Computed values

With DFT-r2SCAN, we obtain for the Co-Ni-Pt compound CoNi3Pt2 in C2/m, monoclinic a cell volume V (Z = 2) of 149.9 Å³.
With DFT-r2SCAN, we obtain for CdAl2O(BO3)2 in R32, rhombohedral a unit cell volume (hexagonal axes, Z = 3) of 459.4 Å³.
Calculations on Ti4Cr2C5As in P6_3/mmc, hexagonal with DFT-r2SCAN yield a unit cell volume of 258.5 Å³, a number of atoms in the cell of 24 and a volume per atom of 10.77 Å³.
With DFT-r2SCAN, we obtain for Sc2Au in P-62m a unit cell volume of 194.1 Å³ and a number of atoms in the cell of 9.
With DFT-PBEsol, we obtain for NaFeBi2O6 (sodium iron bismuth oxide) in R3, rhombohedral a unit cell volume (hexagonal axes, Z = 3) of 403.9 Å³ and a volume per atom of 13.46 Å³.
With DFT-r2SCAN, we obtain for Ag3PSe4 in Pmn21 a volume of the unit cell of 389.3 Å³ and a number of formula units Z of 2.
Calculations on WMoS2Se2 in P3m1, trigonal with PET-OMat-S+D3(BJ) (machine-learned potential) yield a cell volume of 224.0 Å³, a number of atoms in the cell of 12 and a volume per atom of 18.66 Å³.
With AM05, we obtain for TiHf2NbO8 (titanium hafnium niobium oxide) in C2/m, monoclinic (remark: doubtful) a volume of the conventional unit cell (24 atoms) of 282.7 Å³ and a volume per atom of 11.78 Å³.
With DFT-PBE, we obtain for ZrC2 (zirconium carbide) in I4_1/amd, tetragonal a volume of the unit cell of 203.2 Å³ and a number of atoms in the cell of 12.
With r2SCAN+rVV10, we obtain for Na15Nd12Bi7O36 (sodium neodymium bismuth oxide) in P1, triclinic a volume of the conventional unit cell (70 atoms) of 1100 Å³.
Calculations on Cd8Se4Te3S in R3m, rhombohedral with DFT-PBE yield a volume of the conventional unit cell (hexagonal axes) of 1517 Å³ and a number of formula units Z of 3.
With RPBE, we obtain for K6CTe in C2/m, monoclinic (remark: doubtful: it relaxed to a cell whose proportions differ from the given one's by over 8%) a cell volume (16 atoms) of 748.9 Å³.